Computed values

Hole-type charge carriers in Sr-Cu-Bi compound SrCuBi (space group No. 194) was studied in r2SCAN with spin–orbit coupling (remark: The undoped crystal's own electrons and holes change the coefficient by 10 μV/K or more up to 10¹⁹ per cm³ at 300 K, up to 10²⁰ at 600 K and up to 10²⁰ at 900 K, and the second set's often at heavier doping and lower temperature too. Those values, of which some even have their sign reversed, hang on the overlap, and on giving electrons and holes the same relaxation time. r2SCAN can close a real gap), where its 300 K Seebeck coefficient when doped to 1e+18 carriers per cubic centimeter equals -27 μV K⁻¹, its 300 K Seebeck coefficient when doped to 1e+19 carriers per cubic centimeter equals -15 μV K⁻¹ and its 300 K Seebeck coefficient when doped to 1e+20 carriers per cubic centimeter equals 30 μV K⁻¹.